orthorhombic LiV3Zn2B4 [Pmmm, no. 47] by DFT-r2SCAN -> total magnetic moment 0.00 μB per formula unit
rhombohedral KTi4CO4 [R-3m, no. 166] by DFT-r2SCAN -> total magnetic moment 0.00 μB per formula unit
KCN [Cmc21] by DFT-r2SCAN -> total magnetic moment 0.00 μB per formula unit
Fe2Ni3Al [Cmmm] by DFT-r2SCAN -> total magnetic moment 7.46 μB per formula unit
hexagonal BaLaAu2Sb2 [P-6m2, no. 187] by DFT-PBEsol -> total magnetic moment 0.00 μB per formula unit
orthorhombic Fe2PtNi [Pmmm, no. 47] by WC -> total magnetic moment 6.33 μB per formula unit
monoclinic Ti3CrCo4GeSi3 [Pm, no. 6] by DFT-r2SCAN -> total magnetic moment 0.01 μB per formula unit
triclinic Cu9Si12CO32F6 [P-1, no. 2] by r²SCAN+U+rVV10 (remark: the magnetic order is undecided) -> total magnetic moment 9.0 μB per formula unit